Computed values

At the r2SCAN+rVV10 level, melt-quenched amorphous 39.3In₂O₃·32.6GeO₂·19.3ZnO·8.9Al₂O₃ (remark: a learned potential made the glass) shows a vibrational entropy at 300 K of 2.48 k_B per atom and a zero-point energy of 68.3 meV/atom.
At the r2SCAN+rVV10 level, melt-quenched amorphous 71.2HfO₂·24.1ZrO₂·4.7Al₂O₃ (remark: a learned potential made the glass) shows a vibrational entropy at 300 K of 2.33 k_B per atom and a zero-point energy of 69.5 meV/atom.
At the r2SCAN level, a-Ta₇₅P₂₅ (remark: a learned potential made the glass) shows a vibrational entropy at 300 K of 4.13 k_B per atom and a zero-point energy of 33.1 meV/atom.
At the r2SCAN+rVV10 level, melt-quenched amorphous 90HfO₂·10BaO (remark: a learned potential made the glass) shows a vibrational entropy at 300 K of 2.59 k_B per atom and a zero-point energy of 65.2 meV/atom.
According to r2SCAN, a-Ca₆₈Zr₂₀Mg₅B₇ (remark: a learned potential made the glass; the alloy has partly unmixed) has a vibrational entropy at 300 K of 4.73 k_B per atom and a zero-point energy of 27.3 meV/atom.
According to r2SCAN+rVV10, amorphous Ti62Ba19Si12Bi7 oxide (remark: a learned potential made the glass) has a vibrational entropy at 300 K of 2.37 k_B per atom and a zero-point energy of 72.7 meV/atom.
At the r2SCAN+rVV10 level, amorphous Si79Al21 oxynitride with 21% N (remark: a learned potential made the glass) shows a vibrational entropy at 300 K of 1.53 k_B per atom and a zero-point energy of 104 meV/atom.
At the r2SCAN+rVV10 level, amorphous As34Sb8Te58 (remark: a learned potential made the glass) shows a vibrational entropy at 300 K of 5.71 k_B per atom and a zero-point energy of 19.9 meV/atom.